{"formula": "zircon ThGeO₄", "case": "temperature: 300", "xc": "DFT-r2SCAN", "r2SCAN BTE 4ph share of heat-carrying phonon scattering at T = 300 K [%]": 4, "r2SCAN BTE mean free path Λ50 at 50% thermal conductivity accumulation at 300 K [nm]": 55.9}
{"formula": "orthorhombic Cs₃AgGe₄", "sg": "Pmmn", "case": "temperature: 300", "xc": "DFT-r2SCAN", "r2SCAN BTE 4ph share of heat-carrying phonon scattering at T = 300 K [%]": 16, "r2SCAN BTE mean free path Λ50 at 50% thermal conductivity accumulation at 300 K [nm]": 6.7}
{"formula": "behierite (TaBO₄)", "case": "temperature: 300", "xc": "DFT-r2SCAN", "r2SCAN BTE 4ph share of heat-carrying phonon scattering at T = 300 K [%]": 3, "r2SCAN BTE mean free path Λ50 at 50% thermal conductivity accumulation at 300 K [nm]": 186.9}